First-principles data

r2SCAN meta-GGA gives Pd6InSb2 (space group P-62m, hexagonal) a formation enthalpy of -0.48 eV atom⁻¹.
r2SCAN meta-GGA gives Mg3Pt2Ge3 (space group Cmcm) a formation enthalpy of -0.55 eV atom⁻¹.
r2SCAN+U predicts that CuBe2AlO4 (space group P-3m1, trigonal) has a formation enthalpy of -2.71 eV atom⁻¹.
MACE-MPA-0 (machine-learned potential) predicts that AgFeI4 (space group I-4, tetragonal) (remark: not the ground state) has a formation enthalpy of -0.39 eV atom⁻¹.
r2SCAN+rVV10 predicts that CoC4N2H4Cl2 (space group Cmmm, orthorhombic) has a formation enthalpy of -0.27 eV atom⁻¹.
DFT-LDA predicts that In2Al2PBi3 (space group P-4m2, tetragonal) has a formation enthalpy of 0.03 eV atom⁻¹.
r2SCAN meta-GGA predicts that antifluorite Ir2P has a formation enthalpy of -0.47 eV atom⁻¹.
r2SCAN meta-GGA predicts that Ni14CuGe (space group Amm2) has a formation enthalpy of -0.01 eV atom⁻¹.
r2SCAN+rVV10 predicts that VO2Cl (space group P4/n, tetragonal) has a formation enthalpy of -2.12 eV atom⁻¹. Experimentally, VO2Cl (phase not stated) has a formation enthalpy of -776.6 kJ/mol (298 K).
HSE06 hybrid DFT predicts that LuGeSi (space group Cmcm, orthorhombic) has a formation enthalpy of -0.55 eV atom⁻¹.
PET-MAD-S 1.6 (machine-learned potential) gives TiRu4Ge3 (space group Pmmm, orthorhombic) a formation enthalpy of -0.43 eV atom⁻¹.
HSE06 hybrid DFT predicts that LiGaSTe (space group I212121, orthorhombic) has a formation enthalpy of -0.91 eV atom⁻¹.